Computed values

[HSE06 hybrid DFT] monoclinic W2BiAgO8 (space group #12): formation energy = -1.71 eV/atom
[DFT (PBEsol)] Bi2WO6 (space group C2/m), -2% biaxial strain in the (100) plane: computed Eg = 1.87 eV